[r²SCAN] NiIn₈Te₆ (Fm-3m, no. 225): unit cell volume = 1925 Å³, number of atoms in the cell = 60, volume per atom = 32.08 Å³
[SevenNet-l3i5 (machine-learned potential)] Ti₅Se₄ (I4/m, no. 87): volume of the conventional unit cell (Z = 2) = 333.0 Å³
[r²SCAN+U] LiMnSi2O6 (C2/c): conventional cell volume (40 atoms) = 419.6 Å³, volume per atom = 10.49 Å³
[PBEsol] Sc₂MnC₂ (C2/m, no. 12): unit cell volume (20 atoms) = 255.4 Å³
[PBEsol] Co₂PtNiGe₈ (C2/m, no. 12): conventional cell volume (Z = 2) = 372.0 Å³
[PET-OMat-S (machine-learned potential)] Sc₂Cu₂Al (Immm, no. 71): cell volume V (10 atoms) = 172.8 Å³, volume per atom = 17.28 Å³
[r²SCAN] Sc₂Ni (Fd-3m, no. 227): unit-cell volume = 1756 Å³, number of atoms in the cell = 96
[HSE06] lithium strontium orthosilicate (Ama2, no. 40): unit cell volume = 357.8 Å³, number of formula units Z = 4
[PBE] In₂MoO₄ (C2/c, no. 15): unit cell volume = 766.1 Å³, number of atoms in the cell = 28
[PBEsol] Si₅C (P-6m2, no. 187): cell volume (Z = 2) = 197.9 Å³
[r²SCAN+SOC] BaPdGe (P2₁3, no. 198): volume of the conventional unit cell = 315.2 Å³, number of formula units Z = 4
[revPBE+D3(BJ)] NaTlO₂ (R-3m, no. 166): conventional cell volume (hexagonal axes, 12 atoms) = 163.3 Å³
[r²SCAN] CsRbSmYS₄ (Pmma, no. 51): conventional cell volume (16 atoms) = 464.3 Å³, volume per atom = 29.02 Å³
[r²SCAN] MnV3N4 (Pm-3m): conventional cell volume = 71.92 Å³, number of atoms in the cell = 8, volume per atom = 8.990 Å³
[MACE-MPA-0 (machine-learned potential)] Pd₃Fe (P4/mmm, no. 123) (remark: not the ground state): conventional cell volume = 59.22 Å³, number of formula units Z = 1
[r²SCAN] BaPb₄Te₅ (Immm, no. 71): unit cell volume = 735.8 Å³, number of formula units Z = 2